Task: estimate the r2SCAN+rVV10 shifted to the HSE06 gap result for CsRbY2Se4 [P-6m2, hexagonal].
Answer: n_o(589 nm) 2.42 and index of refraction along c at a wavelength of 589 nm 2.32

Task: estimate the r2SCAN shifted to the HSE06 gap result for SrHfN2 [I-42d, tetragonal].
Answer: n_o(589 nm) 2.43 and index of refraction along c at a wavelength of 589 nm 2.40

Task: estimate the r2SCAN shifted to the HSE06 gap result for Na2Pb2Ge2O7 [P-3, trigonal].
Answer: n_o(589 nm) 2.03 and index of refraction along c at a wavelength of 589 nm 1.95

Task: estimate the r2SCAN shifted to the HSE06 gap result for Ag7Zr6F31 [R-3, rhombohedral].
Answer: n_o(589 nm) 1.68 and index of refraction along c at a wavelength of 589 nm 1.69

Task: estimate the r2SCAN shifted to the HSE06 gap result for ordered Rb0.75Na0.25Pb [Cmcm, orthorhombic].
Answer: refractive index n_a at 589 nm 2.84, RI at 589 nm (along b) 4.45 and index of refraction along c at a wavelength of 589 nm 3.93

Q: What does r2SCAN shifted to the HSE06 gap give for beta-RuP4 [P-1]?
A: The n (λ = 589 nm, E at 33° to b) is 4.19, the refractive index at 589 nm in a direction 28° from the a axis is 4.21 and the refractive index at 589 nm at 25° to the c axis is 4.36.

Task: estimate the r2SCAN shifted to the HSE06 gap result for CaGa2O(BO3)2 [R32].
Answer: n_o(589 nm) 1.60 and index of refraction along c at a wavelength of 589 nm 1.58

Task: estimate the r2SCAN+rVV10 shifted to the HSE06 gap result for Ra2SrS3 [P-3m1, trigonal].
Answer: n_o(589 nm) 2.17 and index of refraction along c at a wavelength of 589 nm 2.18

Q: What does r2SCAN+rVV10 shifted to the HSE06 gap give for C5H10N3O4P [P-1, triclinic]?
A: The n (λ = 589 nm, E at 33° to b) is 1.52, the refractive index at 589 nm in a direction 5° from the a axis is 1.77 and the refractive index at 589 nm at 41° to the c axis is 1.82.

Task: estimate the r2SCAN+rVV10 shifted to the HSE06 gap result for MnSb2S4 [C2/m, monoclinic].
Answer: refractive index at 589 nm in a direction 51° from the a axis 2.93, refractive index at 589 nm at 33° to the c axis 3.35 and refractive index at 589 nm nearly normal to the ac plane 3.39

Q: What does r2SCAN+rVV10 shifted to the HSE06 gap give for AcMgPbI [R-3m, rhombohedral]?
A: The n_o(589 nm) is 4.54 and the index of refraction along c at a wavelength of 589 nm is 3.89.

Task: estimate the r2SCAN shifted to the HSE06 gap result for Ti3Sb2(PO4)6 [R3].
Answer: n_o(589 nm) 1.93 and index of refraction along c at a wavelength of 589 nm 1.90

Task: estimate the r2SCAN+rVV10 shifted to the HSE06 gap result for C13H13BrO3S [P-1].
Answer: principal refractive index at 589 nm (axis nearly normal to the ab plane) 1.63, refractive index at 589 nm in a direction 7° from the a axis 1.82 and n (λ = 589 nm, E at 22° to b) 1.97

Task: estimate the r2SCAN shifted to the HSE06 gap result for Cm2SCl4 [C2/c, monoclinic].
Answer: RI at 589 nm (along b) 2.07, refractive index n_a at 589 nm 2.10 and index of refraction at 589 nm for light polarized perpendicular to the ab-plane 2.14

Task: estimate the r2SCAN+U shifted to the HSE06 gap result for VSbO2Cl [P2_1/m, monoclinic].
Answer: refractive index (589 nm, nearly ⊥ bc plane) 2.24, refractive index at 589 nm at 5° to the c axis 2.37 and RI at 589 nm (along b) 2.38

Task: estimate the r2SCAN shifted to the HSE06 gap result for Cu2ZnSnS4 [I-42m, tetragonal].
Answer: n_o(589 nm) 2.97 and index of refraction along c at a wavelength of 589 nm 3.14
In the lab, Cu2ZnSnS4 (I-4) shows a refractive index of 2.694 (at 1549.8 nm, 300 K, spectroscopic ellipsometry) and a refractive index of 2.812 (at 619.9 nm, 300 K, spectroscopic ellipsometry).

Task: estimate the r2SCAN shifted to the HSE06 gap result for Na2CaZrO4 [P2/m, monoclinic].
Answer: refractive index at 589 nm at 40° to the c axis 1.78, RI at 589 nm (along b) 1.87 and refractive index at 589 nm in a direction 20° from the a axis 1.92

Task: estimate the r2SCAN+U shifted to the HSE06 gap result for Mn5Ti(PO4)6 [P1, triclinic].
Answer: n (λ = 589 nm, E at 11° to b) 2.14, refractive index at 589 nm in a direction 11° from the a axis 2.26 and principal refractive index at 589 nm (axis nearly normal to the ab plane) 2.76

Q: What does r2SCAN shifted to the HSE06 gap give for Li2TcF6 [P-31m, trigonal]?
A: The n_o(589 nm) is 1.61 and the index of refraction along c at a wavelength of 589 nm is 1.62.

Task: estimate the r2SCAN+U shifted to the HSE06 gap result for Nd4Ni3O8 [I4/mmm, tetragonal].
Answer: n_o(589 nm) 2.66 and index of refraction along c at a wavelength of 589 nm 0.05

Task: estimate the r2SCAN+U shifted to the HSE06 gap result for CaNi2F6 [P-31m, trigonal].
Answer: n_o(589 nm) 1.51 and index of refraction along c at a wavelength of 589 nm 1.49

Task: estimate the r2SCAN+U shifted to the HSE06 gap result for LiCoF4 [P2_1/c, monoclinic].
Answer: refractive index at 589 nm at 3° to the c axis 1.57, RI at 589 nm (along b) 1.60 and refractive index (589 nm, nearly ⊥ bc plane) 1.70

Task: estimate the r2SCAN+rVV10 shifted to the HSE06 gap result for NH4Zn(NH3)PO4 [P2_1/c, monoclinic].
Answer: principal refractive index at 589 nm (axis nearly normal to the ab plane) 1.59, RI at 589 nm (along b) 1.59 and refractive index at 589 nm in a direction 4° from the a axis 1.60

Task: estimate the r2SCAN shifted to the HSE06 gap result for GaP3O9 [P21/c].
Answer: refractive index at 589 nm at 51° to the c axis 1.52, RI at 589 nm (along b) 1.52 and refractive index at 589 nm in a direction 35° from the a axis 1.53